Computed values

When monoclinic InTlK2Br4 [P2/m] is calculated with r2SCAN+rVV10, the b-axis electron effective mass is 0.38 m_e, the electron effective mass along the a axis is 0.38 m_e and the out-of-plane (⊥ ab) electron effective mass m* is 0.67 m_e.